Simulation summary

Na2CdHfSe2Te2 (Fmm2); r2SCAN (remark: doubtful); harmonic average of the effective mass of holes over crystal directions 0.943 m_e
MnCo (Pm-3m), (110) surface, ending in MnCo over MnCo; r2SCAN; average surface stress (f_xx + f_yy)/2 (positive in tension) -1.5 N/m